Computed values

PrNHCl (P6_3mc) by DFT-r2SCAN => nitrogen electric field gradient (Vzz) 4.26 ×10²¹ V/m², N-site field-gradient asymmetry parameter 0.00, absolute value of the nuclear quadrupole coupling constant of nitrogen 2.11 MHz, highest NQR transition frequency for N 1.58 MHz, hydrogen electric field gradient (Vzz) 3.69 ×10²¹ V/m², H-site field-gradient asymmetry parameter 0.00
Na3Sb(BO3)(PO4) (P21/m) by DFT-r2SCAN => antimony electric field gradient (Vzz) -36.9 ×10²¹ V/m², Sb-site field-gradient asymmetry parameter 0.16, absolute value of the nuclear quadrupole coupling constant of antimony 485 MHz, highest NQR transition frequency for Sb 145 MHz, boron electric field gradient (Vzz) 2.56 ×10²¹ V/m², B-site field-gradient asymmetry parameter 0.55